Calculated properties

- triclinic HSeF (P1, #1): r2SCAN+rVV10 wavelength at the reflectance minimum 480 nm, dip reflectivity R_dip 26 %
- monoclinic Na2CoPdO4 (P2/m, #10): r2SCAN+U shifted to the HSE06 gap computed energy difference ΔE (absorption onset minus band gap) 0.86 eV, direct absorption edge (α = 10 μm⁻¹) 2.58 eV, direct optical absorption coefficient α at λ = 589 nm 0.00 per μm, theoretical maximum power conversion efficiency of a 0.5 μm thick solar cell from direct absorption 7.9 %